First-principles data

Task: estimate the DFT-HSE06 result for KPtAgH₆ in P312.
Answer: calculated lowest direct bandgap 3.87 eV, calculated electronic band gap E_g with SOC included 2.89 eV and calculated minimum direct band gap with spin-orbit coupling 3.84 eV

Task: estimate the r2SCAN+U result for NiPaF₆ in Fm3̄m.
Answer: heat of formation -3.4 eV atom⁻¹

Task: estimate the r2SCAN+D3 result for NaCeP2Se6 in P21/c.
Answer: magnetic moment per atom 0.1 μB/atom

Q: What does DFT-HSE06 give for InGaAs2O8 in C2?
A: The calculated bandgap is 4.8 eV.

Task: estimate the r2SCAN+rVV10 result for NbP2Se7 in C2/m.
Answer: V/N 28 Å³/atom

Q: What does r2SCAN+U give for Li2CoSiO4 in Pmn21?
A: The hole mass along the a-axis is 8.5 m₀ and the effective mass of holes in the c direction is 14 m₀.

Task: estimate the HSE06 + SOC result for p-type conduction in low-temperature dimagnesium nickel tetrahydride.
Answer: maximum power factor divided by relaxation time at room temperature 25 ×10¹⁰ W/(m K² s), maximum power factor divided by relaxation time at 600 K 58 ×10¹⁰ W/(m K² s) and maximum power factor divided by relaxation time at 900 K 76 ×10¹⁰ W/(m K² s)

Task: estimate the DFT-HSE06 result for Ti₆CoPt in I4/mmm ((001) in-plane biaxial strain of -2%).
Answer: strain energy per atom 5.898 meV per atom and average in-plane normal stress (+ tensile, − compressive) -2.174 GPa

Q: What does DFT-r2SCAN give for Eu₂ScNbO₇ in Imma?
A: The average Bader volume per Eu atom is 15.1 Å3, the average Bader volume per Sc atom is 8.4 Å3, the average Bader volume per Nb atom is 8.8 Å3 and the average Bader volume per O atom is 13.6 Å3.

Task: estimate the DFT-r2SCAN result for Y₃Tl in P6₃/mmc.
Answer: average energy of a set of vacancies 1.23 eV

Task: estimate the DFT-r2SCAN result for Sc₂SiTe in R3̄m.
Answer: heat of formation -1.1 eV atom⁻¹

Q: What does DFT-PBEsol give for the (100) surface of BaNiSi in P4/nmm (d_slab = 6.0 Å)?
A: The work function is 2.6 eV.

Task: estimate the r2SCAN+rVV10 result for C₁₆H₃₀Al₂N₂O₂ in P1̄.
Answer: second-order elastic constant C44 5.5 GPa, second-order elastic constant C55 11.7 GPa, second-order elastic constant C66 7.4 GPa, second-order elastic constant C14 1.3 GPa, second-order elastic constant C15 2.2 GPa and second-order elastic constant C16 -0.2 GPa

Q: What does DFT-r2SCAN give for Sr₄NiPd₃B₄N₄ in P4̄2m?
A: The pressure coefficient of the highest zone-center phonon frequency is 1.47 cm⁻¹ per GPa, the Gruneisen parameter of the highest-frequency Gamma-point phonon is 0.12, the pressure derivative of the highest Raman-active phonon frequency is 1.47 cm⁻¹ per GPa, the smallest zone-centre mode Grüneisen parameter γ_i (ω > 50 cm⁻¹) is 0.12, the bulk modulus under hydrostatic pressure is 111 GPa and the maximum zone-center phonon frequency without the nonanalytic correction is 1326 1/cm.

Q: What does DFT-r2SCAN give for a V_N⁰ center in cadmium carbodiimide in R3̄m (μ_N at the N-rich limit)?
A: The formation energy is 2.7 eV.

Task: estimate the DFT-HSE06 result for amorphous SiMgOx (Si:Mg = 70:30) (remark: a learned potential made the glass).
Answer: calculated E_gap (incl. tail states) 5.504 eV